orthorhombic W$_{2}$RhB$_{2}$ in Immm | DFT-r2SCAN | resistivity times mean free path along worst axis: 21.5 ×10⁻¹⁶ Ω m²
tetragonal LaRhCuGaSn in P4/nmm | DFT-r2SCAN | resistivity times mean free path along worst axis: 41.5 ×10⁻¹⁶ Ω m²